Simulation summary

BiNSr4Te (I4mm), hole-type charge carriers by HSE06 with spin–orbit coupling → S (600 K, doping 1e+18 cm⁻³) 497 μV K⁻¹, S (600 K, doping 1e+19 cm⁻³) 304 μV K⁻¹, S (600 K, doping 1e+20 cm⁻³) 146 μV K⁻¹, S (600 K, doping 1e+21 cm⁻³) 44 μV K⁻¹
NiPdRhTi (Pmmm) by r²SCAN with spin–orbit coupling → spin part of the magnetisation 0.14 T
BiCrF8Na2 (Cmmm) by r²SCAN+U → Cr local moment 2.38 μ_B
HfTi3Zn4 (I4/mmm) by DFT (PBEsol) → minimum optical phonon frequency ω_min at the Γ point (imaginary modes negative) 54.33 cm⁻¹
Ac2SbH3 (C2/m) by r2SCAN meta-GGA → antimony electric field gradient (Vzz) 4.92 ×10²¹ V/m², EFG asymmetry (Sb) 0.23, magnitude of the Sb quadrupole coupling constant 64.6 MHz, frequency of the uppermost Sb NQR line 19.2 MHz
PdAs2 (C2/c) by r2SCAN meta-GGA → Pd-projected ⟨ωph⟩ 148 cm⁻¹, As-projected ⟨ωph⟩ 195 cm⁻¹
Sr2BiRuO6 (P21/c) by r2SCAN meta-GGA → lattice vibrational free energy at 50 K 49 meV atom⁻¹, lattice vibrational free energy at 100 K 46 meV atom⁻¹, lattice vibrational free energy at 200 K 32 meV atom⁻¹, lattice vibrational free energy at 298 K 10 meV atom⁻¹, lattice vibrational free energy at 600 K -100 meV atom⁻¹, lattice vibrational free energy at 1000 K -302 meV atom⁻¹
spinel Co2S4Zn, 300 K by r2SCAN meta-GGA → cubic anharmonicity of the forces at classical thermal amplitudes as a percentage of the harmonic term 14, Γ_4ph as a percentage of Γ_total for heat-carrying phonons 4, coherence contribution to lattice thermal conductivity in percent 1
CaFeO8P2Sr (P-1) by r²SCAN+U → Sr root mean square displacement (1D RMSD) at 0 K 0.043 angstrom, Ca root mean square displacement (1D RMSD) at 0 K 0.048 angstrom, Fe root mean square displacement (1D RMSD) at 0 K 0.045 angstrom, P root mean square displacement (1D RMSD) at 0 K 0.041 angstrom, O root mean square displacement (1D RMSD) at 0 K 0.060 angstrom
GaIn3 (Cmcm) by r2SCAN meta-GGA → avg. Bader charge (In) 0.07 e, avg. Bader charge (Ga) -0.22 e
NbRu2Ta2W (Cmmm), at 20 GPa by HSEsol → minimum optical phonon frequency ω_min at the Γ point (imaginary modes negative) 116.6 cm⁻¹
Al3GaSr2Zn4 (P-4m2) by r2SCAN meta-GGA → atomic volume 20.6 Å³/atom